First-principles data

Mg4AlB (space group P6/mmm, No. 191) by PBE => volume of the unit cell 238.4 Å³, number of formula units Z 2
BeZnI2Br2 (space group C2, No. 5) by HSE06+D3 => volume of the unit cell 423.7 Å³, number of formula units Z 2, volume per atom 35.31 Å³
GaAl2P3 (space group Cc, No. 9) by HSE06 => volume of the unit cell 490.0 Å³, number of formula units Z 4
ScPd2Zn3 (space group P6/mmm, No. 191) by TM => volume of the unit cell (Z = 1) 94.76 Å³
HfZr2S3Se3 (space group Cm) by rev-vdW-DF2 => volume of the unit cell 425.7 Å³, number of atoms in the cell 18
MgO2 (space group Pa-3) by PBEsol+D3 => volume of the unit cell 113.8 Å³, number of formula units Z 4
In3AlPAs3 (space group P3m1) by PBEsol => volume of the unit cell 208.8 Å³, number of formula units Z 1
α-quartz SiO2 (space group P3121) by PBE => volume of the unit cell (9 atoms) 120.9 Å³
Ta2Re2Si (space group P-3m1, No. 164) by r2SCAN => volume of the unit cell (Z = 1) 86.95 Å³, volume per atom 17.39 Å³
Mo2Cr21C6 (space group Fm-3m) by r2SCAN => volume of the unit cell 1228 Å³, number of atoms in the cell 116, volume per atom 10.59 Å³
WTiO4 (space group Pmn21) by r2SCAN => volume of the unit cell (Z = 2) 129.5 Å³, volume per atom 10.79 Å³
RuOsIrBe (space group P4mm, No. 99) by r2SCAN => volume of the unit cell 49.28 Å³, number of formula units Z 1
BiOF (space group P63mc, No. 186) by SevenNet-l3i5+D3(BJ) (machine-learned potential) => volume of the unit cell 82.95 Å³, number of formula units Z 2
ordered Ge0.875Si0.125 (space group Pmm2, No. 25) by PBE => volume of the unit cell (8 atoms) 189.0 Å³, volume per atom 23.63 Å³
ZrSnF6 (space group Cmme, No. 67) by r2SCAN+rVV10 => volume of the unit cell 440.6 Å³, number of formula units Z 4
HfAgZn2 (space group F-43m, No. 216) by optB86b-vdW => volume of the unit cell 265.1 Å³, number of formula units Z 4
Ta3Si3C5 (space group Cm, No. 8) by RPBE => volume of the unit cell (22 atoms) 239.2 Å³
ScPb (space group Cmcm, No. 63) by LDA => volume of the unit cell (8 atoms) 190.2 Å³
InGaB4As6 (space group Cm, No. 8) by r2SCAN => volume of the unit cell 409.2 Å³, number of formula units Z 2
CaIrAlO6 (space group P-31c) by PBEsol => volume of the unit cell 217.5 Å³, number of atoms in the cell 18
Al3AsSb2 (space group Cm, No. 8) by PBEsol => volume of the unit cell 256.6 Å³, number of atoms in the cell 12
Ca4NiSe5 (space group R-3m, No. 166) by MACE-MPA-0 (machine-learned potential) => volume of the unit cell (hexagonal axes) 725.0 Å³, number of atoms in the cell 30
delta-YH2 (space group Fm-3m, No. 225) by r2SCAN => volume of the unit cell (12 atoms) 140.7 Å³, volume per atom 11.72 Å³
Sc2BO (space group Cmcm, No. 63) by r2SCAN => volume of the unit cell (16 atoms) 193.6 Å³
YbCo2O4 (space group P2/m) by r2SCAN => volume of the unit cell 81.16 Å³, number of formula units Z 1
MoTeSe (space group P3m1, No. 156) by optB88-vdW => volume of the unit cell (3 atoms) 72.51 Å³
Ag2NiMnO4 (space group P2/m, No. 10) by r2SCAN+U => volume of the unit cell (Z = 1) 94.24 Å³
HfIr2Si2 (space group I4/mmm, No. 139) by PET-OMat-S (machine-learned potential) => volume of the unit cell 156.4 Å³, number of atoms in the cell 10
Li2CeMgSe4 (space group P2/m, No. 10) by r2SCAN => volume of the unit cell 178.6 Å³, number of atoms in the cell 8
B20 CrSi by r2SCAN => volume of the unit cell (8 atoms) 94.67 Å³
Li2Be2PAs (space group P4mm, No. 99) by r2SCAN => volume of the unit cell 82.25 Å³, number of formula units Z 1, volume per atom 13.71 Å³
Ca3CdZrTi3O12 (space group P2, No. 3) by HSEsol => volume of the unit cell 452.4 Å³, number of formula units Z 2, volume per atom 11.31 Å³